{"compound": "rhombohedral ordered InSe0.5S0.5", "space_group": "R3m", "system": "two-dimensional (2D) nanosheet, thickness of 2 layers", "method": "PBE+D3(BJ)", "energy of cleavage [J m⁻²]": 0.30}
{"compound": "orthorhombic MoSeTe", "space_group": "Pnma", "system": "two-dimensional (2D) nanosheet, thickness of 3 layers", "method": "rVV10", "energy of cleavage [J m⁻²]": 0.44}
{"compound": "1T-PtSe2", "space_group": "P-3m1", "system": "sheet, 3 layers", "method": "PBE+D3(BJ)", "energy of cleavage [J m⁻²]": 0.74}
{"compound": "orthorhombic As", "space_group": "Cmce", "system": "two-dimensional (2D) nanosheet, thickness of 3 layers", "method": "PBE+D3(BJ)", "energy of cleavage [J m⁻²]": 0.68}
{"compound": "monoclinic ordered Sn0.5Ge0.5S2", "space_group": "P2/m", "system": "two-dimensional (2D) nanosheet, thickness of 2 layers", "method": "PET-OMat-S (machine-learned potential)", "remark": "doubtful: it includes the strain energy of another functional's geometry", "energy of cleavage [J m⁻²]": -0.13}
{"compound": "hexagonal PbBr2", "space_group": "P63mc", "system": "two-dimensional (2D) nanosheet, 1-layer", "method": "LDA", "energy of cleavage [J m⁻²]": 0.13}
{"compound": "monoclinic Bi4AsTe4Cl", "space_group": "C2/m", "system": "two-dimensional (2D) nanosheet, 1-layer", "method": "PBE+D3(BJ)", "energy of cleavage [J m⁻²]": 0.46}
{"compound": "CdI2-type MgBr2", "space_group": "P-3m1", "system": "sheet, 3 layers", "method": "PBE+D3(BJ)", "energy of cleavage [J m⁻²]": 0.22}
{"compound": "2H-SnS2", "system": "two-dimensional (2D) nanosheet, thickness of 4 layers", "method": "PBE+D3(BJ)", "energy of cleavage [J m⁻²]": 0.34}
{"compound": "rhombohedral GeSb2Se2Te2", "space_group": "R3m", "system": "two-dimensional (2D) nanosheet, 1-layer", "method": "rev-vdW-DF2", "remark": "doubtful", "energy of cleavage [J m⁻²]": 0.38}
{"compound": "rhombohedral WSTe", "space_group": "R3m", "system": "two-dimensional (2D) nanosheet, thickness of 3 layers", "method": "PET-OMat-S+D3(BJ) (machine-learned potential)", "energy of cleavage [J m⁻²]": 0.63}
{"compound": "monoclinic Hf2ZrS6", "space_group": "C2/m", "system": "two-dimensional (2D) nanosheet, thickness of 2 layers", "method": "PET-OMat-S+D3(BJ) (machine-learned potential)", "energy of cleavage [J m⁻²]": 0.43}